formula & symmetry & theory & result \\
\hline
Cr$_{4}$Se$_{3}$S$_{3}$ & R3 & r2SCAN shifted to the HSE06 gap & long-wavelength refractive index 3.48; high-frequency dielectric constant 12.1; n at 589 nm 3.61; long-wavelength Δn 0.043; birefringence value (Δn) at λ = 589 nm 0.319; optical absorption edge at 1 μm⁻¹ (direct transitions only) 1.25 eV \\
BaCaAsI & R3m & r2SCAN+rVV10 shifted to the HSE06 gap & long-wavelength refractive index 2.41; high-frequency dielectric constant 5.80; n at 589 nm 2.80; long-wavelength Δn 0.008; birefringence value (Δn) at λ = 589 nm 0.106; optical absorption edge at 1 μm⁻¹ (direct transitions only) 2.17 eV \\
cadmium rhodium neptunium oxide Cd$_{2}$RhNpO$_{8}$ & Cmmm & r2SCAN shifted to the HSE06 gap & long-wavelength refractive index 2.58; high-frequency dielectric constant 6.66; n at 589 nm 2.99; long-wavelength Δn 0.741; birefringence value (Δn) at λ = 589 nm 1.153; optical absorption edge at 1 μm⁻¹ (direct transitions only) 2.12 eV \\
yttrium scandium aluminum sulfide YSc$_{2}$AlS$_{6}$ & R3 & r2SCAN shifted to the HSE06 gap & long-wavelength refractive index 2.54; high-frequency dielectric constant 6.44; n at 589 nm 2.73; long-wavelength Δn 0.012; birefringence value (Δn) at λ = 589 nm 0.008; ν$_{d}$ 9.7 \\
K4NpPu3O8 & R-3m & r2SCAN shifted to the HSE06 gap & long-wavelength refractive index 2.16; high-frequency dielectric constant 4.68; n at 589 nm 2.63; long-wavelength Δn 0.334; birefringence value (Δn) at λ = 589 nm 0.839; optical absorption edge at 1 μm⁻¹ (direct transitions only) 2.01 eV \\
SrAgAlF6 & P-31c & r2SCAN shifted to the HSE06 gap & long-wavelength refractive index 1.46; high-frequency dielectric constant 2.12; n at 589 nm 1.46; long-wavelength Δn 0.013; birefringence value (Δn) at λ = 589 nm 0.013; ν$_{d}$ 88 \\
monoclinic caesium hydrogen sulfate & - & r2SCAN shifted to the HSE06 gap & long-wavelength refractive index 1.54; high-frequency dielectric constant 2.37; n at 589 nm 1.55; long-wavelength Δn 0.043; birefringence value (Δn) at λ = 589 nm 0.044; ν$_{d}$ 82 \\
C4H4ClN3 & P21/c & r2SCAN+rVV10 shifted to the HSE06 gap & long-wavelength refractive index 1.85; high-frequency dielectric constant 3.43; n at 589 nm 1.91; long-wavelength Δn 0.389; birefringence value (Δn) at λ = 589 nm 0.442; ν$_{d}$ 17 \\
sodium chromium plutonium oxide NaCrPuO$_{6}$ & P2$_{1}$/c & r2SCAN shifted to the HSE06 gap & long-wavelength refractive index 1.99; high-frequency dielectric constant 3.97; n at 589 nm 2.07; long-wavelength Δn 0.280; birefringence value (Δn) at λ = 589 nm 0.295; ν$_{d}$ 12 \\
potassium lithium zirconium oxide KLiZrO$_{3}$ & Cmcm & r2SCAN shifted to the HSE06 gap & long-wavelength refractive index 1.82; high-frequency dielectric constant 3.32; n at 589 nm 1.85; long-wavelength Δn 0.138; birefringence value (Δn) at λ = 589 nm 0.149; ν$_{d}$ 40 \\
cadmium technetium chloride CdTcCl$_{6}$ & P$\bar{3}$1m & r2SCAN+rVV10 shifted to the HSE06 gap & long-wavelength refractive index 1.98; high-frequency dielectric constant 3.91; n at 589 nm 2.06; long-wavelength Δn 0.107; birefringence value (Δn) at λ = 589 nm 0.122; ν$_{d}$ 14 \\
Ca$_{2}$AgSbSe$_{4}$ & P2/m & r2SCAN+rVV10 shifted to the HSE06 gap & long-wavelength refractive index 3.00; high-frequency dielectric constant 8.97; n at 589 nm 3.59; long-wavelength Δn 0.138; birefringence value (Δn) at λ = 589 nm 0.275; optical absorption edge at 1 μm⁻¹ (direct transitions only) 1.58 eV \\
Na3Rh3GeO8 & R-3m & r2SCAN shifted to the HSE06 gap & long-wavelength refractive index 2.15; high-frequency dielectric constant 4.61; n at 589 nm 2.23; long-wavelength Δn 0.294; birefringence value (Δn) at λ = 589 nm 0.341; ν$_{d}$ 18 \\
HgSb$_{2}$Se$_{2}$Cl$_{2}$ & C2/m & r2SCAN+rVV10 shifted to the HSE06 gap & long-wavelength refractive index 3.23; high-frequency dielectric constant 10.4; n at 589 nm 3.29; long-wavelength Δn 0.709; birefringence value (Δn) at λ = 589 nm 0.378; optical absorption edge at 1 μm⁻¹ (direct transitions only) 1.15 eV \\
gallium chromium sulfide GaCrS$_{3}$ & Pnma & r2SCAN shifted to the HSE06 gap & long-wavelength refractive index 2.51; high-frequency dielectric constant 6.30; n at 589 nm 2.70; long-wavelength Δn 0.101; birefringence value (Δn) at λ = 589 nm 0.130; ν$_{d}$ 9.1 \\
calcium vanadium oxide CaVO$_{3}$ & C2/c & r2SCAN+U shifted to the HSE06 gap & long-wavelength refractive index 2.48; high-frequency dielectric constant 6.13; n at 589 nm 2.76; long-wavelength Δn 0.249; birefringence value (Δn) at λ = 589 nm 0.445; optical absorption edge at 1 μm⁻¹ (direct transitions only) 2.65 eV \\